First-principles data

r²SCAN gives a neutral Zn vacancy in CaZnSn (space group P63mc) (Zn-rich) an E<sub>f</sub> (unrelaxed) of 1.14 eV.
r²SCAN gives KNaMg2Si4O10F2 (space group C2/m) a ∂E<sub>g</sub>/∂p of 89.1 meV/GPa, a calculated ∂E<sub>g</sub>/∂(ln V) of -5.02 eV, a calculated slope of the minimum direct gap vs. ln(V/V<sub>0</sub>) of -5.02 eV and a bulk modulus B of 56.4 GPa.
r2SCAN+rVV10 gives orthorhombic AlHf<sub>6</sub>P<sub>2</sub> (space group I222, no. 23) a formation energy per atom of -0.9 eV per atom.
r²SCAN predicts that tetragonal Ga<sub>9</sub>MgY<sub>2</sub> (space group P4/mmm, no. 123) has a resistivity–mean free path product along the worst axis of 12.3 ×10⁻¹⁶ Ω m².
r²SCAN predicts that a film of CdRu on amorphous ZrO<sub>2</sub> (remark: a learned potential made the glass; this method failed a lab check: effective work function on HfO₂) has a metal gate effective work function of 3.881 eV.
r2SCAN+rVV10 predicts that orthorhombic Bi<sub>4</sub>InSr (space group Cmcm, no. 63) has a ħω_p of 4.39 eV, a square root of the mean-square Fermi velocity of 6.20 ×10⁵ m/s, an electrical resistivity times electron MFP of 18.0 ×10⁻¹⁶ Ω m², a ħω_p,min of 3.82 eV, a Drude plasma energy (maximum over directions) of 4.66 eV and a resistivity–mean free path product along the best axis of 15.7 ×10⁻¹⁶ Ω m².
PBEsol+DMFT gives hexagonal Ti<sub>2</sub>GeN (space group P6<sub>3</sub>/mmc, no. 194) a max. long-lived d moment (PM state) of 0.095 Bohr magnetons, a maximum instantaneous local moment of a d shell of 1.560 Bohr magnetons and a quasiparticle mass enhancement of 1.171.
r²SCAN gives Rb3NbF6 (space group P-1) an average volume per atom of 20 Å3/atom.
r²SCAN gives a dilute Co solute in hexagonal MoN (space group P6<sub>3</sub>/mmc, no. 194) (remark: it replaces Mo) a solution energy E<sub>sol</sub> at solute saturation of 0.65 eV, a misfit volume ΔV of -1.6 Å³ per solute atom and a solute magnetic moment of 2.0 Bohr magnetons.
r²SCAN predicts that Ba2ZnGe2O7 (space group P-421m) (remark: without LO-TO splitting) has an ω<sub>max</sub>(Γ) of 837 cm^-1.
PBEsol+D3 gives orthorhombic ordered Ba<sub>0.25</sub>Sr<sub>0.75</sub>O<sub>2</sub> (space group Immm, no. 71) an effective mass of electrons of 0.58 m_0.
the Bethe-Salpeter equation for an X-ray absorption spectrum (on r2SCAN's bands) gives beta-NbON a BSE absorption cross-section at the first N K-edge peak of 2.15 Mb.
r2SCAN+SOC predicts that monoclinic FeCrV<sub>6</sub> (space group C2/m, no. 12) has a magnetocrystalline anisotropy coefficient of 0.21 MJ/m³ and a magnetocrystalline energy of 0.022 meV per magnetic atom.
r²SCAN gives FeCoSi (space group P-62m) a formation energy per atom of -0.3 eV per atom.
HSE06 gives rhombohedral Al<sub>7</sub>P<sub>2</sub>As<sub>3</sub>Sb<sub>2</sub> (space group R3m, no. 160) a calculated smallest direct gap of 1.247 eV.
HSE06 predicts that the (013) orthorhombic ZnBa<sub>2</sub>S<sub>3</sub> surface (space group Pnma, no. 62) (Zn-terminated, with Ba beneath, from the bulk band edges) has a surface EA of 1.9 eV.
r2SCAN+SOC gives Ni4PdPt4 (space group I4/mmm) a local orbital moment on Pt for spin quantisation along the a axis of 0.055 Bohr magnetons.
r2SCAN+rVV10 gives trigonal AsPoBr (space group P3m1, no. 156) an arsenic electric field gradient (V<sub>zz</sub>) of 1.90 ×10²¹ V/m², an EFG asymmetry parameter η at the As site of 0.00, a size of the As NMR quadrupolar coupling C<sub>Q</sub> of 14.3 MHz, a highest nuclear quadrupole resonance frequency of arsenic of 7.15 MHz, a polonium electric field gradient (V<sub>zz</sub>) of -10.1 ×10²¹ V/m² and an EFG asymmetry parameter η at the Po site of 0.00.
r²SCAN gives monoclinic Hf<sub>6</sub>C<sub>3</sub>O<sub>2</sub>N (space group C2/m, no. 12) an oxygen electric field gradient (V<sub>zz</sub>) of -0.92 ×10²¹ V/m², an EFG asymmetry parameter η at the O site of 0.28, a size of the O NMR quadrupolar coupling C<sub>Q</sub> of 0.570 MHz, a highest nuclear quadrupole resonance frequency of oxygen of 0.169 MHz, a nitrogen electric field gradient (V<sub>zz</sub>) of -0.84 ×10²¹ V/m² and an EFG asymmetry parameter η at the N site of 0.25.
r²SCAN gives orthorhombic In<sub>11</sub>Pd<sub>6</sub>Y<sub>5</sub> (space group Cmmm, no. 65) a ħω_p of 2.62 eV, a square root of the mean-square Fermi velocity of 4.06 ×10⁵ m/s, an electrical resistivity times electron MFP of 31.4 ×10⁻¹⁶ Ω m², a ħω_p,min of 1.81 eV, a Drude plasma energy (maximum over directions) of 3.44 eV and a resistivity–mean free path product along the best axis of 19.8 ×10⁻¹⁶ Ω m².
r²SCAN predicts that orthorhombic AgTbAs<sub>2</sub> (space group Pnma, no. 62) has a 400–700 nm absorption cross section per volume of a sphere in water in the small-particle limit of 13 μm²/μm³ and a 700–1350 nm absorption cross section per volume of a sphere in water in the small-particle limit of 3.6 μm²/μm³.
r²SCAN gives SrVGe3 (space group P63/mmc) a net spin moment of 0.0 μB/atom.
r²SCAN predicts that tetragonal Pt<sub>6</sub>MnTa (space group P4/mmm, no. 123) has a rigidity modulus of 109 GPa, an elastic modulus of 286 GPa, a lateral contraction ratio ν of 0.31, a density of 19.1 g/cm3, a bulk modulus B of 254 GPa and a universal elastic anisotropy (A<sub>U</sub>) of 0.43.
r²SCAN gives tetragonal ordered IrGa<sub>0.75</sub>Al<sub>0.25</sub> (space group P4/mmm, no. 123) a rigidity modulus of 77.4 GPa, an elastic modulus of 210 GPa, a lateral contraction ratio ν of 0.36, a density of 15.2 g/cm3, a bulk modulus B of 248 GPa and a universal elastic anisotropy (A<sub>U</sub>) of 0.18.